Computed values

DFT-r2SCAN run on a-W0.75Hf0.11Ni0.08Si0.06 (remark: a learned potential made the glass; some cells are partly ordered) finished: volumetric mass density = 16.7 g/cm³
DFT-r2SCAN run on Pt3Zn5Sn2 [I-43m] finished: crystal density = 10.55 g/cm³, E_hull (compound itself excluded from the hull) = 104 meV/atom, cohesive energy of the solid = 3.47 eV atom⁻¹, DOS at E_F = 0.33 per eV per atom
r2SCAN+U run on Cs2NaTiF6 [C2/m] finished: crystal density = 4.27 g/cm³
DFT-r2SCAN run on La5Si2Te [I4/mcm] finished: crystal density = 6.04 g/cm³
DFT-r2SCAN run on Zr2Pd4ZnGa [P-3m1], SL with (m, n) = (1, 1) finished: crystal density = 9.052 g/cm³, average distance from each atom to its closest neighbor = 2.650 angstrom, unit cell dimension a = 4.289 angstrom, unit-cell parameter c = 8.557 angstrom, average nearest-neighbor distance around Ga (CN = 6) = 2.587 angstrom, average nearest-neighbor distance around Zn (CN = 6) = 2.586 angstrom
DFT-r2SCAN run on Si3H4 [P21/m] finished: crystal density = 1.30 g/cm³, E_hull (compound itself excluded from the hull) = 37 meV/atom, cohesive energy of the solid = 3.30 eV atom⁻¹
DFT-r2SCAN run on YCo3B2 [P6/mmm] finished: crystal density = 7.42 g/cm³, E_hull (compound itself excluded from the hull) = 34 meV/atom, cohesive energy of the solid = 5.52 eV atom⁻¹, DOS at E_F = 0.32 per eV per atom
DFT-r2SCAN run on Sc3Mn2PtGe3 [Amm2], spins alternating (010) planes finished: crystal density = 7.026 g/cm³, average distance from each atom to its closest neighbor = 2.654 angstrom
rVV10 run on FeSn2C6P6 [P-31m] finished: crystal density = 2.771 g/cm³, average distance from each atom to its closest neighbor = 1.807 angstrom, unit cell dimension a = 7.637 angstrom, unit-cell parameter c = 6.540 angstrom, average Sn-site bond length (6 nearest neighbors) = 2.903 angstrom
DFT-r2SCAN run on Mn4Rh4C [I4/mmm] finished: crystal density = 9.01 g/cm³, E_hull (compound itself excluded from the hull) = 31 meV/atom, cohesive energy of the solid = 5.04 eV atom⁻¹, DOS at E_F = 0.52 per eV per atom
r2SCAN+rVV10 run on amorphous Ge24Se40Te36 (remark: a learned potential made the glass) finished: mass per unit volume = 4.749 g/cm³, Young's modulus (Y) = 15.617 GPa, average number of nearest neighbors per atom = 2.513, mean bond length = 2.512 angstrom, formation energy per atom (E_form) = -0.074 eV atom⁻¹
r2SCAN+rVV10 run on non-crystalline Si0.38Ba0.28Pb0.22Te0.12O1.5 (remark: a learned potential made the glass) finished: volumetric mass density = 5.16 g/cm³
DFT-r2SCAN run on tetragonal indium monotelluride [I4/mcm] finished: crystal density = 6.04 g/cm³, E_hull (compound itself excluded from the hull) = 93 meV/atom, cohesive energy of the solid = 2.72 eV atom⁻¹; vs experiment: density = 6.29 g/cm³ (298 K)
DFT-r2SCAN run on perovskite CaRhO3 [Pnma] finished: crystal density = 5.63 g/cm³, E_hull (compound itself excluded from the hull) = 25 meV/atom, cohesive energy of the solid = 5.10 eV atom⁻¹, DOS at E_F = 0.35 per eV per atom
DFT-r2SCAN run on a-Mo0.64Nb0.36 (remark: a learned potential made the glass) finished: volumetric mass density = 9.27 g/cm³
r2SCAN+rVV10 run on oxygen difluoride [Aea2] finished: crystal density = 2.16 g/cm³, E_hull (compound itself excluded from the hull) = 91 meV/atom, cohesive energy of the solid = 1.52 eV atom⁻¹